| Compound | Space group | Functional | Result |
|---|---|---|---|
| CuO<sub>4</sub>Pt<sub>3</sub> | Pmna | HSE | calculated least direct gap 1.89 eV |
| F<sub>6</sub>GeRa | R-3 | HSE | calculated least direct gap 8.52 eV; calculated band gap with spin-orbit coupling 8.53 eV; calculated least direct gap with spin-orbit coupling 8.53 eV |